crystal & symmetry & method & spin Hall conductivity in r2SCAN with the spin along its own flow [ħ/e S/cm] & spin Hall conductivity in r2SCAN [ħ/e S/cm] \\
\hline
orthorhombic ScTeSe & Cmcm & r2SCAN, intrinsic part, bands filled at 300 K & 20 & 16 \\